First-principles data

hafnium zirconate [I41/a] / MACE-MPA-0+D3(BJ) (machine-learned potential) / total energy with respect to the I41/amd structure -24.67 meV per atom